Calculated properties

AgZnRhF6 (P-31c) / r2SCAN meta-GGA / volume per atom 14.0 Å^3/atom